Simulation summary

K2Mn2CrS4 in Ibam, transition: Néel by PBE force theorem → Weiss constant θ from force-theorem J_ij -1809 K, width of the magnon spectrum from force-theorem calculations 208 meV, spin-wave velocity c from force-theorem calculations 41.2 km s⁻¹
ZnReF6 in P4/m, transition: Néel by PBE force theorem → Weiss constant θ from force-theorem J_ij -468 K, width of the magnon spectrum from force-theorem calculations 124 meV, spin-wave velocity c from force-theorem calculations 72.8 km s⁻¹
Cs₂NiCl₅ in P4/mmm, transition: Néel by PBE force theorem → Weiss constant θ from force-theorem J_ij -188 K, width of the magnon spectrum from force-theorem calculations 305 meV, spin-wave velocity c from force-theorem calculations 226.5 km s⁻¹
LuHfFe₄ in F4̄3m, transition: Curie by PBE force theorem → Weiss constant θ from force-theorem J_ij 1319 K, width of the magnon spectrum from force-theorem calculations 550 meV, magnon stiffness calculated with the force theorem 591 meV Å²